Calculated properties

Formula, Space group, Theory, Result
FeRhPt2, P4/mmm, r2SCAN with spin–orbit coupling, m_L(Fe) with spins along the c direction 0.060 Bohr magnetons
Ba3BiSc2O9, P-3m1, HSE06 hybrid DFT, largest absolute integrated magnetization in any O atomic sphere 0.30 Bohr magnetons